Computed values

| Compound | Symmetry | Functional | Result |
|---|---|---|---|
| Fe3CoNi2Zn2N2 | Fmmm | r²SCAN | unit cell volume (40 atoms) 429.0 Å³ |
| Ga2BN2Sb | Cm | HSE | unit cell volume 185.5 Å³; number of formula units Z 2 |
| Hf₂BTe | P6₃/mmc | r²SCAN+rVV10 | unit cell volume (8 atoms) 148.1 Å³ |
| C30H30Cl10N6Pu | P-1 | r²SCAN+rVV10 | unit cell volume (Z = 1) 904.8 Å³ |
| TlTa3O9 | P21/m | r²SCAN | unit cell volume (26 atoms) 329.9 Å³; volume per atom 12.69 Å³ |
| SnZnN₂ | R3m | PBEsol+D3(BJ) | unit cell volume (hexagonal axes) 161.5 Å³; number of atoms in the cell 12 |
| Pb₄STe₃ | P4/mmm | r²SCAN | unit cell volume (8 atoms) 264.0 Å³ |
| Sb₅GaP₅As | Pmm2 | GGA-PBEsol | unit cell volume 312.1 Å³; number of formula units Z 1; volume per atom 26.01 Å³ |
| VK₆Br₈ | Fm-3m | r²SCAN+U+rVV10 | unit cell volume 2141 Å³; number of atoms in the cell 60 |
| GaCu₂PtSc₄ | R-3m | r²SCAN | unit cell volume (hexagonal axes, Z = 3) 421.9 Å³ |
| CuRu₄Ta₃ | Pmmm | r²SCAN | unit cell volume 120.1 Å³; number of formula units Z 1 |
| InHf₄MgN₂ | P-6m2 | GGA-PBEsol | unit cell volume (8 atoms) 133.4 Å³ |